crystal  symmetry  theory  remark  result
fluorite-type CoSi2  Fm-3m  GFN1-xTB (tight binding)  -  cell volume V (12 atoms) 164.2 Å³
rhombohedral Cd₃HgS₂Se₂  R3m  PET-OMat-S (machine-learned potential)  -  cell volume V (hexagonal axes, 24 atoms) 676.6 Å³
rhombohedral B₈AsP  R3m  r²SCAN+rVV10  -  cell volume V (hexagonal axes) 1454 Å³; number of formula units Z 15
YIn3Cu4O8  R-3m  GGA-PBEsol  -  cell volume V (hexagonal axes) 675.3 Å³; number of formula units Z 3
tetragonal Ni₃Fe intermetallic  I4/mmm  PET-OMat-S (machine-learned potential)  -  cell volume V 87.85 Å³; number of formula units Z 2; volume per atom 10.98 Å³
tetragonal Sr₂CuGa₇ intermetallic  P4̄m2  r²SCAN  -  cell volume V (Z = 1) 202.1 Å³; volume per atom 20.21 Å³
hexagonal GaTaC₂ (gallium tantalum carbide)  P6₃mc  RPBE  -  cell volume V 110.9 Å³; number of atoms in the cell 8
rhombohedral Ba₂SbI  R3̄m  r²SCAN+rVV10  -  cell volume V (hexagonal axes, 12 atoms) 542.3 Å³
trigonal PtSeTe  P3m1  PET-MAD-S 1.6 (machine-learned potential)  doubtful: it relaxed to a cell whose proportions differ from the given one's by over 8%  cell volume V 72.68 Å³; number of atoms in the cell 3
orthorhombic WO₃ (tungsten oxide)  Pnma  r²SCAN+rVV10  -  cell volume V (16 atoms) 196.0 Å³
tetragonal SnGeO₄  P4̄2₁m  r²SCAN  -  cell volume V 128.4 Å³; number of atoms in the cell 12
inverse Heusler Mn₂CoSi  -  OFR2  doubtful  cell volume V 171.8 Å³; number of formula units Z 4
cubic SrMnSn₃ intermetallic  Pm3̄m  SevenNet-l3i5 (machine-learned potential)  not the ground state  cell volume V (5 atoms) 137.9 Å³; volume per atom 27.57 Å³
trigonal MgZn₂Te₃ (magnesium zinc telluride)  P3m1  PET-MAD-S 1.6 (machine-learned potential)  -  cell volume V (6 atoms) 180.9 Å³
orthorhombic EuSeO₃  Pmn2₁  r²SCAN  -  cell volume V 170.3 Å³; number of atoms in the cell 10; volume per atom 17.03 Å³
Na2O2  P63/mmc  GGA-PBE  -  cell volume V (8 atoms) 103.4 Å³; volume per atom 12.93 Å³
hexagonal ZnS  -  GGA-PBEsol  -  cell volume V 76.90 Å³; number of formula units Z 2
orthorhombic La₃As₂Te  Immm  vdW-DF3-opt1  -  cell volume V (Z = 2) 362.9 Å³; volume per atom 30.24 Å³
Rb2Au6SiGe  R3m  GGA-PBEsol  -  cell volume V (hexagonal axes) 698.0 Å³; number of formula units Z 3; volume per atom 23.27 Å³
Ta2TiMoO8  Imm2  PET-OMat-S (machine-learned potential)  -  cell volume V (24 atoms) 287.1 Å³; volume per atom 11.96 Å³
SiGe7  R3  PET-OMAD-S (machine-learned potential)  -  cell volume V (hexagonal axes, 24 atoms) 490.2 Å³; volume per atom 20.42 Å³
Na4SiGeO6  Cm  SevenNet-l3i5 (machine-learned potential)  -  cell volume V (24 atoms) 332.4 Å³
2H-CuGaO2  P63/mmc  LDA  -  cell volume V (8 atoms) 85.84 Å³
cubic Cu₃Co intermetallic  Fm3̄m  EAM (force field)  not the ground state  cell volume V (Z = 4) 195.3 Å³